First-principles data

Within r²SCAN+rVV10, the (101) surface of K3In4Bi4 in Immm is found to have a work function φ of 2.71 eV.
Within r2SCAN, CuAmOSe in P4/nmm is found to have an average Bader volume per Cu atom of 13.2 Å³, an average Bader volume per Am atom of 18.6 Å³, an average Bader volume per O atom of 12.0 Å³ and an average Bader volume per Se atom of 24.9 Å³.
Mg3ZnS4 in P-43m was studied in the RPA on formation and cohesion (on r²SCAN's orbitals), where its atomisation energy per atom within the random phase approximation (RPA) equals 3.55 eV atom⁻¹ and its RPA formation energy equals -1.532 eV atom⁻¹.
Within PET-OMat-S (machine-learned potential), YScAg₄ in C2/m is found to have a lowest zone-center optical phonon frequency (negative if imaginary) of 71.83 cm-1.
ScInS3 in P2/m was studied in BLYP, where its conduction-band effective mass equals 0.46 mₑ.
AlBNP in C2/m (at 10 gigapascals) was studied in r²SCAN+rVV10, where its average volume per atom equals 11.7 Å³/atom.
ScTaFeRu in P4mm was studied in r2SCAN, where its main component V_zz of the EFG tensor at Sc equals -0.47 ×10²¹ V/m², its η of the EFG at Sc equals 0.00, its absolute value of eQV_zz/h at the scandium nucleus equals 2.49 MHz, its max. NQR freq. (Sc) equals 0.533 MHz, its main component V_zz of the EFG tensor at Ta equals 4.18 ×10²¹ V/m² and its η of the EFG at Ta equals 0.00.
Within r2SCAN, BaCoCu2O4 in P4/mmm (remark: doubtful: the run may have ended in a false, metastable or unconverged electronic or spin state) is found to have a lowest zone-center optical phonon frequency (negative if imaginary) of -348.4 cm-1.